Simulation summary

Calculations on Ca2Zn2P3 (C2/m) (at 600 K) with DFT-r2SCAN yield a single-grain lattice thermal conductivity κl (a axis, 100 nm grain) of 1.0 W/m·K, a phonon thermal conductivity in the b direction inside one 100 nm grain of 1.9 W/m·K and a κL along c in a single 100 nm grain of 1.2 W/m·K.
Calculations on MgRu2Ge (Cmcm) with DFT-r2SCAN yield a DOS(EF) of 0.49 per eV per atom.
With DFT-r2SCAN, we obtain for tetragonal ScFe4B4 (#86) an avg. Bader charge (Sc) of 1.69 e, an avg. Bader charge (Fe) of 0.23 e and an avg. Bader charge (B) of -0.65 e.
Calculations on P-3m1 PtSe2(0001) on I41/amd Sn(100) with r2SCAN+rVV10 yield an ideal work of separation (W_sep) of 0.57 J/m², a shortest film–substrate distance of 2.90 Å and a ΔΦ (PtSe2 relative to Sn) of 0.90 eV.
Calculations on orthorhombic MgInTiS4 (#74) with DFT-r2SCAN yield a calculated electronic band gap of 0.23 eV.
Calculations on Sc2AuGe (P21/m) with DFT-r2SCAN yield a calculated E_gap with SO coupling of 0.00 eV.
With r2SCAN + spin-orbit coupling, we obtain for holes in orthorhombic SbSeI (#62) (remark: The undoped crystal's own electrons and holes change the coefficient by 10 μV/K or more up to 10¹⁸ per cm³ at 900 K, and the second set's often at heavier doping and lower temperature too. Those values hang on the gap, and on giving electrons and holes the same relaxation time. r2SCAN usually makes a gap too narrow. HSE06 gives these bands a gap of 1.81 eV) a maximum PF/τ at room temperature of 21 ×10¹⁰ W/(m K² s), a maximum PF/τ at 600 K of 33 ×10¹⁰ W/(m K² s) and a maximum PF/τ at 900 K of 42 ×10¹⁰ W/(m K² s).
With DFT-r2SCAN, we obtain for La2MoTe3O12 (Pnma) a pressure coefficient of the band gap dE_g/dP of -7.2 meV/GPa, a calculated band gap volume deformation potential of 0.37 eV, a calculated derivative of the smallest direct gap with respect to ln V of 0.18 eV and a bulk modulus B of 51.6 GPa.
Calculations on wolframite-type ScTaO4 (P2/c) (-2% uniaxial strain along [100]) with DFT-PBEsol yield an average volume per atom of 11.5 Å3/atom.
Calculations on Ni4FeS4 (I-42m) with DFT-r2SCAN yield a K0 of 94 GPa.
Calculations on monoclinic Ni2Cu5Zn2 (#8) with DFT-r2SCAN yield a Bader volume averaged over Ni sites of 11.8 Å^3, a Bader volume averaged over Cu sites of 11.6 Å^3 and a Bader volume averaged over Zn sites of 11.2 Å^3.
Calculations on electrons in D022 TaGa3 with HSE06 + spin-orbit coupling yield a thermoelectric power (TEP) at room temperature with doping of 1e+18 per cubic centimetre of -10 uV/K, a thermoelectric power (TEP) at room temperature with doping of 1e+19 per cubic centimetre of -10 uV/K, a thermoelectric power (TEP) at room temperature with doping of 1e+20 per cubic centimetre of -10 uV/K and a thermoelectric power (TEP) at room temperature with doping of 1e+21 per cubic centimetre of -17 uV/K.